CsCuZrS3 in Cmcm | rVV10 | volume of the unit cell (Z = 4): 580.3 Å³
C3 Ta1 V2 in P-62c, no. 190 | PET-OMat-S (machine-learned potential) | volume of the conventional unit cell (12 atoms): 120.6 Å³
As1 In6 P4 Sb1 in Cm, no. 8 | GFN1-xTB (tight binding) | unit-cell volume: 669.3 Å³ | number of atoms in the cell: 24 | volume per atom: 27.89 Å³
WCd8Ge7P16 in I-4 | r²SCANh | cell volume V: 1436 Å³ | number of formula units Z: 2
F6 Mo1 Rb2 in I4/mmm, no. 139 | PBE | unit-cell volume: 356.9 Å³ | number of atoms in the cell: 18
BaCaS2 in P63/mmc | PET-OMat-S (machine-learned potential) | unit cell volume: 223.7 Å³ | number of formula units Z: 2
Be1 Ir4 Zr1 in I4/mmm, no. 139 | r2SCAN | volume of the conventional unit cell (Z = 4): 334.1 Å³ | volume per atom: 13.92 Å³
MgVP2O7 in P-1 | r²SCAN+U | unit-cell volume (Z = 2): 240.5 Å³
Ag1 Al2 Cu1 in Pmmm, no. 47 | GAM | conventional cell volume (4 atoms): 61.22 Å³
S5 Sn3 in P63/mmc, no. 194 | r²SCAN+rVV10 | volume of the unit cell (Z = 2): 382.4 Å³
Br3 Ca1 In1 in Cmcm, no. 63 | r2SCAN | unit cell volume (20 atoms): 656.4 Å³
B8 MgTe | LDA | unit cell volume: 103.6 Å³ | number of atoms in the cell: 4